{"formula": "RbZrS2F", "sg": "No. 11", "xc": "r2SCAN+rVV10", "absolute value of the nuclear quadrupole coupling constant of zirconium [MHz]": 21.6, "highest NQR transition frequency for Zr [MHz]": 6.41, "electric field gradient (EFG) Vzz at fluorine nuclei [×10²¹ V/m²]": 3.31, "asymmetry parameter of the electric field gradient at F": 0.03}
{"formula": "C9H7NOS2", "sg": "No. 14", "xc": "r2SCAN+rVV10", "absolute value of the nuclear quadrupole coupling constant of nitrogen [MHz]": 3.32, "highest NQR transition frequency for N [MHz]": 2.61}